Calculated properties

Q: What does r2SCAN+rVV10 give for Cmcm BaZnOS(010) on P-3m1 BaMg2As2(0001)?
A: The work of separation is 0.59 J/m², the shortest distance across is 2.46 Å and the interface dipole is -0.08 eV.

Task: estimate the r2SCAN+rVV10 result for rhombohedral ZnPdF₆(123̄2) covered by triclinic Fe₃Al₂Si₃(001).
Answer: work of separation 5.13 J/m², shortest distance across 1.67 Å and interface dipole -3.50 eV